Simulation summary

crystal & space group & case & theory & remark & result \\
\hline
Pt$_5$AlSi & P4/mmm & - & r2SCAN & - & ρ × λ (worst axis) 15.6 ×10⁻¹⁶ Ω m² \\
GeP2 & Pbam & - & r2SCAN+rVV10 & without LO-TO splitting & highest Γ-point phonon frequency 438 1/cm \\
CaAu$_2$F$_{12}$ & C2 & - & r2SCAN & signs depend on the cell's orientation & nonlinear optical coefficient d$_{22}$ -0.14 pm/V; nonlinear optical coefficient d$_{16}$ 0.09 pm/V; nonlinear optical coefficient d$_{23}$ 0.07 pm/V; nonlinear optical coefficient d$_{14}$ 0.04 pm/V \\
ZnCr$_2$O$_7$ & P2$_1$ & - & r2SCAN & signs depend on the cell's orientation & piezoelectric strain tensor component d$_{34}$ -7.3 pC/N; piezoelectric strain tensor component d$_{36}$ 6.7 pC/N \\
ScPoI & Pmmn & - & r2SCAN+rVV10 & - & mean atoms-in-molecules (AIM) basin volume for Sc 12.1 Å3; mean atoms-in-molecules (AIM) basin volume for Po 45.0 Å3; mean atoms-in-molecules (AIM) basin volume for I 47.3 Å3 \\
CaSe$_2$O$_5$ & C2/c & (001) face, 5.4 Å film & r2SCAN & - & surface electron affinity 2.51 eV \\
RhPt$_5$Cu$_2$ & Pbam & - & r2SCAN & - & D(E$_F$) 0.69 per eV per atom \\
Hf$_4$IrSi & P4/mcc & - & r2SCAN & - & Fermi-level DOS including spin-orbit effects 1.11 per eV per atom; cohesive energy with SOC 6.57 eV atom⁻¹ \\